Calculated properties

| formula | space group | system | theory | result |
|---|---|---|---|---|
| CrNb2CN2 | Immm | - | r²SCAN | maximum first-shell bond length around niobium 2.308 Å |
| delta-NbNi3 | - | under biaxial strain of -1.6% in the (010) plane | r²SCAN | maximum first-shell bond length around niobium 2.585 Å; lattice strain Δd/d0 of the (010) planes 1.358 % |